First-principles data

Ag3Cu5O4 (C2/m), temperature: 300
functional: derived from AMSET without the carriers' screening of phonons (r2SCAN's bands fitted to HSE06's, with spin-orbit coupling), and from the phonons' Boltzmann equation (r2SCAN+U)
ZT_max (n-type, T = 600 K, κ$_{ph}$ scaled from 300 K): 0.49